crystal & symmetry & case & theory & r²SCAN adsorption energy of H$_2$O [eV] & r²SCAN adsorption energy of NH$_3$ [eV] & E$_{ads}$(H$_2$O) − E$_{ads}$(NH$_3$) (r2SCAN) [eV] \\
\hline
BaCuSn$_2$ & Cmcm & (110) surface plane & DFT-r2SCAN & -0.83 & -0.65 & -0.179 \\